Crystal, Symmetry, Method, Result, experiment
CsBiS2, R-3m, HSE06 with spin-orbit coupling, calculated E_gap 1.4 eV, "CsBiS2 (β, CsSbS2 type, P21/c): band gap 1.43 eV"
CdSb2O6, "P-31m, #162", "the study of doping limits (r2SCAN, against HSE06's band edges)", p-type Fermi-level pinning energy above the valence-band maximum 1.71 eV; n-type dopability limit below the conduction-band minimum (CBM) -1.11 eV, -